Pm on Sb's site in ScSb3Te6 (space group R-3m) (in the growth that favours it most) was studied in r2SCAN+rVV10 with HSE06 band edges, where its formation energy (E<sub>F</sub> = E<sub>g</sub>/2) equals 0.43 eV.
A Cl-for-O substitution in Sc<sub>3</sub>Ga<sub>5</sub>O<sub>12</sub> (scandium gallium oxide) (space group No. 230) (at the defect's most favorable μ limit) was studied in r2SCAN with HSE06 band edges (remark: further charges may be stable), where its formation energy (E<sub>F</sub> = E<sub>g</sub>/2) equals 1.68 eV.
A F-for-Te substitution in Cd4 S1 Se2 Te1 (space group No. 121) (at the defect's most favorable μ limit) was studied in r2SCAN+rVV10 with HSE06 band edges (remark: further charges may be stable), where its formation energy (E<sub>F</sub> = E<sub>g</sub>/2) equals 0.83 eV.
An Al-for-Be substitution in B3 beryllium selenide (at the defect's most favorable μ limit) was studied in r2SCAN with HSE06 band edges (remark: further charges may be stable), where its formation energy (E<sub>F</sub> = E<sub>g</sub>/2) equals 0.34 eV.
A F-for-Se substitution in Cu2 Mg1 S1 Se3 Si1 (space group No. 8) (4b lattice site, (x, y, z) = (0.12, 0.23, 0.74), growth limit where this defect forms most easily) was studied in r2SCAN with HSE06 band edges, where its formation energy (E<sub>F</sub> = E<sub>g</sub>/2) equals 2.20 eV.
A Mg-for-Na substitution in sodium ditellurite (Na<sub>2</sub>Te<sub>2</sub>O<sub>5</sub>) (space group No. 15) (8f (0.05, 0.02, 0.41), growth conditions giving the lowest defect formation energy) was studied in r2SCAN with HSE06 band edges, where its formation energy (E<sub>F</sub> = E<sub>g</sub>/2) equals 0.84 eV.
A Li-for-Sr substitution in As2 O8 Sr1 Zn2 (space group No. 14) (at the defect's most favorable μ limit) was studied in r2SCAN with HSE06 band edges, where its formation energy (E<sub>F</sub> = E<sub>g</sub>/2) equals 1.50 eV.
A native Si interstitial in K1 P3 Si2 (space group No. 15) (at the defect's most favorable μ limit) was studied in r2SCAN with HSE06 band edges, where its formation energy (E<sub>F</sub> = E<sub>g</sub>/2) equals 2.46 eV.
Within r2SCAN with HSE06 band edges, a Zn vacancy defect in La1 O1 Sb1 Zn1 (space group No. 129) (at the defect's most favorable μ limit) is found to have a formation energy (E<sub>F</sub> = E<sub>g</sub>/2) of 0.22 eV.
A Te-for-As substitution in As1 Rh2 Sb1 Ti2 (space group No. 6) (1b lattice site, (x, y, z) = (0.62, 0.5, 0.37), growth limit where this defect forms most easily) was studied in r2SCAN with HSE06 band edges, where its formation energy (E<sub>F</sub> = E<sub>g</sub>/2) equals 0.01 eV.
Within r2SCAN with HSE06 band edges, a Pm-for-Na substitution in As1 Na1 O9 W2 (space group No. 19) (at the defect's most favorable μ limit) (remark: further charges may be stable) is found to have a formation energy (E<sub>F</sub> = E<sub>g</sub>/2) of -1.13 eV.
A Te-for-Sb substitution in Ti<sub>2</sub>FePtSb<sub>2</sub> (titanium iron platinum antimonide) (space group No. 122) (at the defect's most favorable μ limit) was studied in r2SCAN with HSE06 band edges (remark: further charges may be stable), where its formation energy (E<sub>F</sub> = E<sub>g</sub>/2) equals 0.67 eV.
Be on B's site in Bi3(TeO6)(BO3) (space group P63) (in the growth that favours it most) was studied in r2SCAN with HSE06 band edges (remark: further charges may be stable), where its formation energy (E<sub>F</sub> = E<sub>g</sub>/2) equals 0.53 eV.
Within r2SCAN with HSE06 band edges, a Tm-for-Sr substitution in strontium hexafluorozirconate (SrZrF<sub>6</sub>) (space group No. 67) (at the defect's most favorable μ limit) (remark: further charges may be stable) is found to have a formation energy (E<sub>F</sub> = E<sub>g</sub>/2) of -1.33 eV.
An Y vacancy defect in Sr<sub>2</sub>YAg<sub>5</sub>S<sub>6</sub> (strontium yttrium silver sulfide) (space group No. 12) (at the defect's most favorable μ limit) was studied in r2SCAN with HSE06 band edges (remark: further charges may be stable), where its formation energy (E<sub>F</sub> = E<sub>g</sub>/2) equals 0.62 eV.
The H interstitial in intermetallic TaPtGa (space group No. 216) (at the defect's most favorable μ limit) was studied in r2SCAN with HSE06 band edges, where its formation energy (E<sub>F</sub> = E<sub>g</sub>/2) equals 1.53 eV.